Computed values

At the DFT-PBEsol level, the barium chromium oxide Ba2CrO4 (space group I4/mmm) (remark: another spin order may be lower) shows a magnetic moment of 2.00 μB/formula unit.

At the DFT-r2SCAN level, NiSi3 (space group Pm-3m) shows a total magnetic moment per formula unit of 0.00 μB.

At the DFT-r2SCAN level, the beryllium zinc arsenide Be2Zn7As6 (space group P21) shows a net magnetisation of 0.00 μB per formula unit.

At the DFT-r2SCAN level, BaSrSiO4 (space group P-3m1) shows a net magnetic moment of 0.00 μB per formula unit.

According to r2SCAN+SOC, the hafnium vanadium silicide HfVSi (space group P-62m) (remark: another spin order may be lower) has a net magnetic moment of 1.18 μB per formula unit.

At the DFT-HSE06 level, orthorhombic La2TiO5 shows a magnetic moment of 0.00 μB/formula unit.

According to DFT-PBEsol, Sc3Co3Ge2As (space group P-62m) has a total spin moment per formula unit of 0.00 μB.

At the DFT-r2SCAN level, the iron beryllium boride FeBeB (space group P4/nmm) shows a magnetic moment of 0.00 μB per formula unit.

According to HSEsol, Zr4I5Br3 (space group Cm) has a magnetic moment per formula unit of 0.00 μB.

At the PBEsol+SOC level, Fe4CoNiB4 (space group C2/m) (remark: another spin order may be lower) shows a total spin moment of 8.06 μB per formula unit.

At the DFT-r2SCAN level, the scandium vanadium oxide ScV2O4 (space group P31) (remark: the magnetic order is undecided) shows a total magnetic moment of 1.00 μB/formula unit.

At the r2SCAN+rVV10 level, the potassium copper arsenide K3Cu3As2 (space group R-3m) shows a magnetic moment of 0.00 μB/formula unit.

At the HSEsol level, BeAl2SnN4 (space group Pmn21) shows a total magnetic moment per formula unit of 0.00 μ_B.

At the DFT-r2SCAN level, the iridium selenide Ir3Se8 (space group R-3) shows a total spin moment per formula unit of 0.00 μB.

According to r2SCAN+rVV10, SrPd(SO3)2 (space group P-1) has a magnetic moment of 0.00 μB per formula unit.

According to DFT-r2SCAN, Ba2Mg17 (space group R-3m) has a magnetic moment per formula unit of 0.00 μB.

According to r2SCAN+rVV10, Mg18GeSe13S6 (space group R-3) has a magnetic moment of 0.00 μB/formula unit.

According to DFT-r2SCAN, Fe13Zn3 intermetallic (space group Amm2) has a net magnetic moment of 34.12 μB per formula unit.

According to DFT-r2SCAN, Mn6Co5Ge (space group Cmmm) has a net moment of 26.5 μB/formula unit.

According to DFT-r2SCAN, the gadolinium yttrium oxide Gd3Y13O24 (space group C2) has a total spin moment of 7.00 μB per formula unit.

At the DFT-PBEsol level, Fe5CoAl6 (space group Cmmm) (remark: another spin order may be lower) shows a magnetic moment of 3.10 μB/formula unit.

According to r2SCAN+rVV10, Hg2Cd5Zn2Te3Se6 (space group P1) has a magnetic moment of 0.00 μB per formula unit.

At the HSE12 level, the iron nickel germanide FeNiGe (space group P-62m) (remark: other calculations of this phase find no net moment) shows a magnetic moment of 2.93 μB/formula unit.

At the DFT-r2SCAN level, ilmenite NiTiO3 shows a net moment of 0.00 μB/formula unit.